DFT results

AgAl2CuTe4 (space group I-42m, #121) / r²SCAN+rVV10 / K/G 2.63 / speed of sound (longitudinal) 3.94 km/s / transverse sound velocity 1.98 km/s / mean sound velocity vm 2.22 km/s / θD 216 K / κ_min 0.47 W/m·K
HKSn (space group Ama2, #40), under biaxial strain of -3% in the (001) plane, other dimensions fixed / DFT-LDA / lowest optical phonon frequency at Γ (imaginary shown as negative) 48.26 cm⁻¹
Co2CrFe (space group P4/mmm, #123) / r²SCAN+SOC / spin contribution to the magnetization 0.47 T
Co2B(211) on top of SbI3(10-11) / r²SCAN+rVV10 (remark: this method failed a lab check: work of separation) / work of separation 1.27 J/m2
Fm-3m CaF2(111) on P4/nmm LaCuOS(001) / r²SCAN+rVV10 with HSE06 band edges / valence-band edge of CaF2 above that of LaCuOS -5.18 eV / conduction-band edge of CaF2 above that of LaCuOS 1.46 eV
Bi2CeLi3 (space group P-3m1, #164), under biaxial strain of +0.75% in the (10-10) plane / TASK / total magnetic moment per atom 0.17 μB per atom
Ba4LuO10Y3 (space group Cm, #8) / GGA-PBEsol (remark: without LO-TO splitting) / highest Γ-point phonon frequency 643 cm⁻¹
LiInSe2 (space group Pna21), Mg on In's site / r²SCAN+rVV10 with HSE06 band edges / zero-phonon line (ZPL) for electron capture at q = 0 2.10 eV / reorganization energy for electron capture by the q = 0 defect 0.41 eV / average phonon energy ⟨ħω⟩ for electron trapping at a defect of charge 0 32 meV / lower-bound Huang-Rhys factor for capture of an electron by the defect with charge 0 12.9 / classical barrier for electron capture by multiphonon emission at a center of charge 0 1.75 eV / photoluminescence peak energy for radiative recombination of a conduction-band electron with the defect in charge state 0 1.69 eV
Sc2CoNi (space group P4/mmm) / r2SCAN meta-GGA / real permittivity ε′ at 633 nm 2.5 / imaginary relative permittivity (2nk) at 633 nm 12
FeO6Sc2V (space group P1, #1) / r²SCAN+U / formation energy per atom -2.98 eV per atom
Cu2PdSe3 (space group C2/m, #12) / r2SCAN meta-GGA / average Bader volume per Cu atom 13.1 Å3 / average Bader volume per Pd atom 16.1 Å3 / average Bader volume per Se atom 24.5 Å3
Fddd TiSi2(111) on P63/m LaBr3(10-10) / r²SCAN+rVV10 (remark: this method failed a lab check: work of separation) / work of separation 0.21 J/m2
CoGa3La8 (space group P63mc, #186) / r2SCAN meta-GGA / occupation n_5d per La atom 2.2 / occupied La 5d band center relative to the Fermi level -1.51 eV / occupation n_4f per La atom 0.2 / occupied La 4f band center relative to the Fermi level -1.12 eV / occupation n_3d per Co atom 7.8 / occupied Co 3d band center relative to the Fermi level -1.81 eV
Fe2Ge (space group P-62m, #189) / r2SCAN meta-GGA / total magnetic moment per atom 1.48 μB per atom
Ag3Au12Sn (space group P4/mmm, #123) / r2SCAN meta-GGA / density of states at the Fermi level with spin-orbit coupling 0.31 per eV per atom
HfTi2Zn (space group P4/mmm, #123) / r2SCAN meta-GGA / ε″ (interband, 3 eV) 16 / ε″ (interband, 5 eV) 6.8